{"formula": "Co6TiZr2Sc3", "sg": "Cmmm", "case": "+2.4% biaxial (001) strain at constant perpendicular cell length", "xc": "r2SCAN meta-GGA", "remark": "doubtful", "lowest optical phonon at the zone centre (negative if imaginary) [cm⁻¹]": 108.6}
{"formula": "MnAl", "sg": "P4/mmm", "case": "at 5 GPa", "xc": "r2SCAN meta-GGA", "remark": "doubtful", "lowest optical phonon at the zone centre (negative if imaginary) [cm⁻¹]": 330.9}
{"formula": "Zn2Be2MgSe5", "sg": "R3m", "xc": "PET-OMAD-S (machine-learned potential)", "lowest optical phonon at the zone centre (negative if imaginary) [cm⁻¹]": 33.63, "mean lattice thermal conductivity at 300 K [W/(m K)]": 11.23, "lattice thermal conductivity across the c axis at 300 K [W/(m K)]": 13.81, "lattice thermal conductivity along the c axis at 300 K [W/(m K)]": 6.064, "mean lattice thermal conductivity at 300 K with a single isotope of each element [W/(m K)]": 12.10}
{"formula": "C14H24N2NiO15P4", "sg": "C2/c", "case": "at 4 GPa", "xc": "rVV10", "lowest optical phonon at the zone centre (negative if imaginary) [cm⁻¹]": 51.30}